Compound	Symmetry	Method	Logarithmic volume derivative of the magnetic moment	Modulus of hydrostatic compression [GPa]
CrPd2Si3	Pmc21	DFT-r2SCAN	4.52	177